First-principles data

monoclinic Sr3Zn2Si2 in C2/m was studied in r²SCAN, where its density of states at the Fermi level equals 0.52 per eV per atom.
Within r²SCAN, AcPd4H6 in P1 is found to have an average Bader volume of Ac of 24.2 Å^3, an average Bader volume of Pd of 18.2 Å^3 and an average Bader volume of H of 4.5 Å^3.
Within r2SCAN+rVV10, C26H29NO6 in P1 is found to have a hole mass m_h at 2° off the b-axis of 37 mₑ.
orthorhombic CsRbMgMnF6 in Pmmm was studied in GGA-PBEsol, where its formation enthalpy equals -2.89 eV/atom.
Within r2SCAN+rVV10, Pm-3m Cu3Au(100) on Pbca ZnAs(100) is found to have a shortest distance across the interface of 2.36 Å and an interfacial dipole of -0.42 eV.
Within r²SCAN, Eu2YbTaO6 in C2/m is found to have a Eu magnetic moment of 6.58 μB and an Yb magnetic moment of -0.59 μB.
A neutral Sc-site vacancy (VSc) (11-fold site) in orthorhombic Sc5Ga2Si in Fmmm (32-site supercell, all Δμ = 0 relative to the elemental phases) was studied in PET-OMat-S (machine-learned potential), where its formation energy E_f equals 2.00 eV.
Within r2SCAN+rVV10 with HSE06 band edges, F on S's site in HfS3 in P21/m (site 2e at 0.74 0.25 0.45, in the growth that favours it most) (remark: further charges may be stable) is found to have a formation energy E_f of the defect with charge +1 for a Fermi level at the top of the valence band of 0.32 eV and a formation energy E_f of the defect with charge 0 for a Fermi level at the top of the valence band of 2.19 eV.
CuCrSe2 in R3m was studied in r²SCAN, where its rate of change of the band gap with pressure equals 1.7 meV/GPa, its calculated band-gap deformation potential dE_g/d ln V equals -0.14 eV, its calculated slope of the minimum direct gap vs. ln(V/V_0) equals -1.91 eV, its d ln M/d ln V equals 0.61 and its hydrostatic bulk modulus equals 82.3 GPa.
Within GGA-PBEsol, tetragonal Mn4Co2GaSi in P-4m2 (remark: doubtful) is found to have an electronic density of states near the Fermi level (within about 0.2 eV) of 0.524 states/eV per atom, a spin polarization near the Fermi level of 93.84 % and a largest single-site spin moment (m_max) of 2.616 μB.
monoclinic FeCr2O8(NO2) in C2/m was studied in r2SCAN+U+rVV10, where its avg. spin mag. moment per Fe (own + induced) equals 5 μB.
Within r²SCAN, LN-type ZnSnO3 is found to have an α_V/3 at 300 K of 7.3 ×10⁻⁶ K⁻¹, an average linear CTE (300–1000 K) of 8.7 ×10⁻⁶ K⁻¹, a fully quasi-harmonic thermal expansion coefficient at 300 K of 7.5 ×10⁻⁶ K⁻¹, a mode-averaged Grüneisen parameter ⟨γ⟩ at T = 300 K of 1.44, a (∂P/∂T)_V at 300 K of 4.1 MPa/K and a ZPE-induced relative change in equilibrium volume of 0.69 % of volume.